formula & symmetry & functional & unit cell volume (6 atoms) [Å³] \\
\hline
Ni3Ga2Al & P4/mmm & r2SCAN+rVV10 & 70.47 \\